First-principles data

Within HSE, N incorporated on the As sublattice adjacent to Zn incorporated on the Ga sublattice in zinc blende gallium arsenide (F-43m, no. 216) (remark: shallow levels aren't counted) is found to have an only stable charge state of -1 e.
Al incorporated on the Ga sublattice adjacent to Sn incorporated on the Ga sublattice in beta-gallium oxide (C2/m, no. 12) was studied in HSE (remark: shallow levels aren't counted), where its only stable charge state equals 1 e.
Within HSE, Al incorporated on the Ga sublattice adjacent to S incorporated on the N sublattice in wurtzite gallium nitride (remark: shallow levels aren't counted) is found to have an only stable charge state of 1 e.